DFT results

1. Y₄SnAsS₂ (space group P2/m), with the lattice vectors of Y₄SnSbS₂: DFT (PBEsol) density of states within about 0.2 eV of the Fermi energy 0.366 states/eV per atom, shear modulus (VRH average) 41.12 GPa, Hill-averaged Young's modulus 101.9 GPa, Poisson's ratio from the Hill-averaged bulk and shear moduli 0.239, longitudinal sound velocity vl (polycrystalline) 4.796 km/s, transverse elastic wave velocity in the polycrystal 2.808 km/s
2. In₂BAlAs₄ (space group R3m): r2SCAN meta-GGA ρ 5.036 g/cm³, mean nearest-neighbour distance 2.368 Å, length of lattice vector a 4.025 Å, lattice constant c 39.98 Å, average distance from the B site to its 4 nearest neighbors 2.318 Å
3. Ba₂In₃Ga₄Sn (space group P4̄m2): r2SCAN meta-GGA reflectivity for light of wavelength 450 nm 63 %, reflectivity for light of wavelength 550 nm 60 %, reflectivity for light of wavelength 633 nm 58 %, reflectivity for light of wavelength 650 nm 58 %
4. BaAg₂SiTe₃Se (space group P1): HSE06 hybrid DFT calculated minimum vertical gap between the valence and conduction bands 0.52 eV, calculated band gap including spin-orbit coupling 0.55 eV, calculated smallest same-k valence-to-conduction gap with SOC 0.55 eV
5. CuC₆O₄N₈H₄ (space group P1̄): r2SCAN+rVV10 shifted to the HSE06 gap direct absorption edge (α = 1 μm⁻¹) 4.01 eV, calculated absorption threshold measured from the band-gap energy 0.08 eV, direct absorption edge (α = 10 μm⁻¹) 4.70 eV, direct absorption coefficient at 589 nm 0.00 per μm, ideal solar cell efficiency η (thickness L = 0.5 μm, direct absorption) 0.0 %
6. Na₃La₂UTe₆ (space group C2/m): r2SCAN+rVV10 La 5d orbital occupancy per atom 1.8, La 4f orbital occupancy per atom 0.2, occupied La 4f band center relative to the valence band maximum -1.98 eV, U 6d orbital occupancy per atom 2.0, U 5f orbital occupancy per atom 3.2, occupied U 5f band center relative to the valence band maximum -0.19 eV
7. Cu₂Ge (space group P6̄2m): r2SCAN meta-GGA phonon-limited basal-plane resistivity at 300 K 17.15 micro-ohm cm, c-axis electron-phonon resistivity at 300 K 15.58 micro-ohm cm, λe-ph 0.494, average distance an electron travels between collisions at 300 K 8.289 nm
8. MgY4Se7 (space group Cm): DFT (PBEsol) V/N 24.3 Å^3/atom